Crystal & Symmetry & Functional & Bulk elastic modulus [GPa] \\
\hline
LiMgSc$_5$V$_2$N$_8$ & #10 & DFT-r2SCAN & 193 \\
intermetallic La$_2$RhAu$_2$ & #12 & DFT-r2SCAN & 72 \\
Ta2W3 & I4/mmm & EAM (force field) & 254 \\
intermetallic ScRhSn & #189 & DFT-r2SCAN & 126 \\
intermetallic BaNiRh$_2$ & #160 & DFT-r2SCAN & 83 \\
Pd4Au4In & I4/mmm & DFT-r2SCAN & 160 \\
Y2RhIrSi2 & Pmc21 & DFT-r2SCAN & 141 \\
Pd$_5$GaSe (palladium gallium selenide) & #123 & DFT-r2SCAN & 147 \\
C$_7$H$_8$AuBrN$_2$ & #2 & r2SCAN+rVV10 & 12 \\
ZnFe$_2$V$_3$O$_{11}$ (zinc iron vanadium oxide) & #2 & r2SCAN+U & 101 \\
Heusler Ir2MnAl & Fm-3m & DFT-r2SCAN & 237 \\
AlW$_3$O$_8$ (aluminum tungsten oxide) & #2 & r2SCAN+U & 224 \\
intermetallic Na$_5$Au$_4$Zn$_4$ & #87 & DFT-r2SCAN & 36 \\
intermetallic Ni$_3$Co$_4$Pt$_3$ & #156 & EAM (force field) & 186 \\
SrMn$_2$As$_2$ (strontium manganese arsenide) & #139 & DFT-r2SCAN & 51 \\
intermetallic NbVIr$_{10}$ & #12 & PET-MAD-S 1.6 (machine-learned potential) & 277 \\